We ran GGA-PBEsol on Zr3Ag2PdAl3 in P-62m and found that its lowest optical phonon frequency at Γ (imaginary shown as negative) is 114.1 cm-1, its phonon contribution to the basal-plane electrical resistivity at 300 K is 95.80 micro-ohm cm, its c-axis resistivity due to electron-phonon scattering at 300 K is 35.92 micro-ohm cm, its dimensionless electron–phonon coupling λ_el-ph is 0.269 and its electron mean free path at 300 K is 4.660 nm.

When FeW(PO4)2 in P21/m is calculated with r2SCAN+U, the distance to the convex hull is 54 meV/atom and the D_calc is 4.95 g/cm³.

When Ta2NbRu in P4/mmm is calculated with r²SCAN, the volume-specific absorption cross-section σ_abs/V of a small sphere in H₂O (400–700 nm) is 12 μm²/μm³ and the volume-specific absorption cross-section σ_abs/V of a small sphere in H₂O (700–1350 nm) is 3.8 μm²/μm³.

When the oxygen vacancy in NaZnPO4 in P21/c (at (0.31, 0.64, 0.09) on a 4e lattice site) is calculated with r2SCAN with HSE06 band edges (remark: further charges may be stable), the transition level (2+/0) above E_v is 2.40 eV and the transition level (2+/0) below E_c is 3.47 eV.

When TiVO3 in R3c is calculated with r2SCAN+U with independent particles and r2SCAN+U's gap, the spread in the absorption edge across light polarizations is 0.00 eV, the ion-clamped dielectric constant within the independent-particle approximation (IPA) is 10.74, the absorption coefficient at 589 nm is 47.89 per μm and the photovoltaic efficiency limit for an absorber thickness of 30 nm is 14.0 %.

When Ac4ThP5 in I4/m is calculated with r2SCAN+rVV10, the interband ε_2 at 3 eV is 5.6 and the interband ε_2 at 5 eV is 9.1.

We ran HSE on NiRuF5 in C2/c and found that its maximum magnitude of the atomic-sphere moment μ(Ni) is 1.73 Bohr magnetons and its maximum magnitude of the atomic-sphere moment μ(Ru) is 0.64 Bohr magnetons.

We ran r2SCAN + spin-orbit coupling on hole carriers in CsIO3 in R3m and found that its 900 K Seebeck coefficient when doped to 1e+18 carriers per cubic centimeter is 685 uV/K, its 900 K Seebeck coefficient when doped to 1e+19 carriers per cubic centimeter is 487 uV/K, its 900 K Seebeck coefficient when doped to 1e+20 carriers per cubic centimeter is 294 uV/K and its 900 K Seebeck coefficient when doped to 1e+21 carriers per cubic centimeter is 133 uV/K.

When K3P in P63/mmc is calculated with r²SCAN, the ΔE_f is -0.3 eV/atom.

We ran GGA-PBEsol on InAsS3Se in P1 (in the unit cell of InPS3Se) and found that its average electron effective mass is 0.67 m_0.

When MgLaCoAl2 in P4/mmm is calculated with SevenNet-l3i5 (machine-learned potential), the lowest optical phonon frequency at Γ (imaginary shown as negative) is -85.72 cm-1.

We ran GGA-PBEsol on monoclinic AlNbO4 in C2/m (-1% biaxial strain in the (001) plane) and found that its volume per atom is 12 Å³/atom.